DFT results

compound, space group, theory, "DD-r²SCANH direct–fundamental gap difference E_g,dir − E_g [eV]"
Zn₄PS₂Br, "I4̄2m, No. 121", DD-r²SCANH with spin-orbit coupling, 0.00
RhTaO₄, "I4₁md, No. 109", DD-r²SCANH with spin-orbit coupling, 0.03
CsZn₂AlTe₄, "P2/c, No. 13", DD-r²SCANH with spin-orbit coupling, 0.00
ZnInAsSe, "R3m, No. 160", DD-r²SCANH with spin-orbit coupling, 0.00
GaSe₂, "P1̄, No. 2", DD-r²SCANH with spin-orbit coupling, 0.02